Q: What does r2SCAN+rVV10 give for P-3m1 Ag2F(10-10) on P63/mmc LiNbO2(0001) (remark: this method failed a lab check: work of separation)?
A: The work of separation W_sep is 1.75 J/m².

Q: What does r2SCAN meta-GGA give for TiFeSb (F-43m)?
A: The incompressibility is 102 GPa.

Task: estimate the HSE06 hybrid DFT result for PrLuSe3 (Cmcm) (remark: 4f levels left out).
Answer: calculated lowest direct bandgap 1.57 eV

Q: What does r2SCAN meta-GGA give for LiCd3Ta2Pd18 (I4mm)?
A: The formation energy per atom is -0.4 eV per atom.

Task: estimate the r2SCAN + spin-orbit coupling result for electrons in Ag3TaTe2Se2 (Cmm2).
Answer: 300 K Seebeck coefficient when doped to 1e+18 carriers per cubic centimeter -583 uV/K, 300 K Seebeck coefficient when doped to 1e+19 carriers per cubic centimeter -388 uV/K, 300 K Seebeck coefficient when doped to 1e+20 carriers per cubic centimeter -212 uV/K and 300 K Seebeck coefficient when doped to 1e+21 carriers per cubic centimeter -67 uV/K

Q: What does HSE06 hybrid DFT give for Al_Mg in AgMg2InSe4 (I-42m)?
A: The (+/0) level relative to the valence band maximum is 2.18 eV and the (+/0) level's depth below the conduction band minimum is 0.04 eV.

Task: estimate the r2SCAN meta-GGA result for Ag3VO4 (Pnma) (no spin).
Answer: calculated density 6.03 g cm⁻³

Task: estimate the r2SCAN with HSE06 band edges result for O_i in Ba4Hf3O10 (I4/mmm).
Answer: zero-phonon line (ZPL) for hole capture at q = -1 2.88 eV and classical hole capture barrier (q = -1) 0.05 eV

Task: estimate the r2SCAN meta-GGA result for the (001) surface of Fe2CuGe2 (Pmma) (top layer a half-occupied layer of Cu, then Fe).
Answer: electron work function 4.4 eV

Q: What does r2SCAN + spin-orbit coupling give for VMn2Rh3 (Pmmm)?
A: The orbital moment μ_L of V for spins parallel to the c axis is 0.005 μ_B and the V orbital magnetic moment (spin quantization axis along b) is 0.004 μ_B.

Q: What does r2SCAN+U give for Cu5MnF12 (C2/m)?
A: The Cu–F nearest-neighbor distance is 1.89 Å and the Mn–F nearest-neighbor distance is 2.02 Å.

Task: estimate the r2SCAN with HSE06 band edges result for O_F in Ba2WO3F4 (Cc) (at (0.19, 0.08, 0.89), Wyckoff 4a).
Answer: zero-phonon line (ZPL) for electron capture at q = 0 3.21 eV, E_rel (e⁻ capture at q = 0) 1.78 eV, ⟨ħω⟩ (e⁻ capture, initial q = 0) 53 meV, lower limit on the Huang–Rhys factor for electron capture by a center of charge 0 33.5, classical activation energy for non-radiative electron capture by a centre of charge 0 0.29 eV and PL peak position for radiative electron capture by the 0 charge state 1.43 eV